crystal; space group; theory; result
Ba2Sr(BO3)2; R-3m; r²SCAN; "root-mean-square displacement of Ba along one axis at 298 K 0.098 Å; root-mean-square displacement of Sr along one axis at 298 K 0.084 Å; root-mean-square displacement of B along one axis at 298 K 0.088 Å; root-mean-square displacement of O along one axis at 298 K 0.112 Å"
orthorhombic In2Se3; Imm2, orthorhombic; r2SCAN+rVV10; "root-mean-square displacement of In along one axis at 298 K 0.128 Å; root-mean-square displacement of Se along one axis at 298 K 0.134 Å"
monoclinic Lu2Si2O7; P21/c, monoclinic; r²SCAN; "root-mean-square displacement of Lu along one axis at 298 K 0.066 Å; root-mean-square displacement of Si along one axis at 298 K 0.062 Å; root-mean-square displacement of O along one axis at 298 K 0.086 Å"
cubic TiW7; Im-3m, cubic; r²SCAN; "root-mean-square displacement of Ti along one axis at 298 K 0.054 Å; root-mean-square displacement of W along one axis at 298 K 0.047 Å"
cubic Li4Be3(PO4)3Cl; P-43n, cubic; r²SCAN; "root-mean-square displacement of Li along one axis at 298 K 0.113 Å; root-mean-square displacement of Be along one axis at 298 K 0.078 Å; root-mean-square displacement of P along one axis at 298 K 0.065 Å; root-mean-square displacement of O along one axis at 298 K 0.083 Å; root-mean-square displacement of Cl along one axis at 298 K 0.120 Å"
cubic Ni2NbAl; Fm-3m, cubic; r²SCAN; "root-mean-square displacement of Ni along one axis at 298 K 0.125 Å; root-mean-square displacement of Nb along one axis at 298 K 0.075 Å; root-mean-square displacement of Al along one axis at 298 K 0.079 Å"
orthorhombic AgF3; Pnma, orthorhombic; r²SCAN; "root-mean-square displacement of Ag along one axis at 298 K 0.087 Å; root-mean-square displacement of F along one axis at 298 K 0.142 Å"
triclinic CuMn2(PO4)2; P-1, triclinic; r2SCAN+U; "root-mean-square displacement of Cu along one axis at 298 K 0.086 Å; root-mean-square displacement of Mn along one axis at 298 K 0.091 Å; root-mean-square displacement of P along one axis at 298 K 0.074 Å; root-mean-square displacement of O along one axis at 298 K 0.096 Å"
triclinic MgMnSiO5; P-1, triclinic; r2SCAN+U; "root-mean-square displacement of Mg along one axis at 298 K 0.112 Å; root-mean-square displacement of Mn along one axis at 298 K 0.054 Å; root-mean-square displacement of Si along one axis at 298 K 0.058 Å; root-mean-square displacement of O along one axis at 298 K 0.073 Å"
orthorhombic Sr4Mn3O10; Cmce, orthorhombic; r2SCAN+U; "root-mean-square displacement of Sr along one axis at 298 K 0.087 Å; root-mean-square displacement of Mn along one axis at 298 K 0.061 Å; root-mean-square displacement of O along one axis at 298 K 0.091 Å"
monoclinic SmMoO4F; P21/c, monoclinic; r²SCAN; "root-mean-square displacement of Sm along one axis at 298 K 0.078 Å; root-mean-square displacement of Mo along one axis at 298 K 0.081 Å; root-mean-square displacement of O along one axis at 298 K 0.109 Å; root-mean-square displacement of F along one axis at 298 K 0.118 Å"
V2AlC MAX phase; -; r²SCAN; "root-mean-square displacement of V along one axis at 298 K 0.053 Å; root-mean-square displacement of Al along one axis at 298 K 0.071 Å; root-mean-square displacement of C along one axis at 298 K 0.059 Å"